First-principles data

triclinic Cd3Zn5Hg2S2Te8 [No. 1]
functional: PET-OMat-S+D3(BJ) (machine-learned potential)
unit cell volume: 583.8 Å³
number of formula units Z: 1
volume per atom: 29.19 Å³

hexagonal VRbCl3 [No. 194]
functional: HSE
remark: not the ground state
unit cell volume (Z = 2): 274.8 Å³
volume per atom: 27.48 Å³